First-principles data

When lead chloride (PbCl2) (P4/nmm) is calculated with r2SCAN, the unit-cell volume is 159.1 Å³ and the number of atoms in the cell is 6. We ran SevenNet-l3i5 (machine-learned potential) on Mn4Fe2PbGa (P-4m2) (remark: not the ground state; doubtful: it relaxed to a cell whose proportions differ from the given one's by over 8%) and found that its unit-cell volume (Z = 1) is 111.6 Å³. When MgCuIn (F-43m) is calculated with PBEsol, the unit-cell volume (Z = 4) is 236.5 Å³ and the volume per atom is 19.71 Å³. When BaSrHfPtO6 (Cm) is calculated with PBEsol, the unit-cell volume is 263.4 Å³ and the number of formula units Z is 2. We ran r2SCAN on ZrTiFe4 (F-43m) and found that its unit-cell volume (24 atoms) is 338.6 Å³. We ran Stillinger-Weber (force field) on Zn4SeTe3 (Pm) and found that its unit-cell volume is 215.2 Å³, its number of formula units Z is 1 and its volume per atom is 26.90 Å³. When TiWN2 (R-3m) is calculated with r2SCAN, the unit-cell volume (hexagonal axes, 12 atoms) is 117.8 Å³. We ran SevenNet-0 (machine-learned potential) on In3PAsSb (Imm2) and found that its unit-cell volume is 367.1 Å³ and its number of formula units Z is 2. We ran PBEsol on Sc4C2SbTe (P-6m2) and found that its unit-cell volume (Z = 1) is 140.3 Å³. When iridium diselenide (IrSe2) (P-3m1) is calculated with rev-vdW-DF2, the unit-cell volume is 60.71 Å³ and the number of atoms in the cell is 3. We ran optB88-vdW on ordered GeS0.25Se0.25Te0.5 (P2/m) and found that its unit-cell volume (8 atoms) is 200.8 Å³. When InGaAsSb (Pmm2) is calculated with PBEsol, the unit-cell volume is 113.6 Å³ and the number of formula units Z is 1.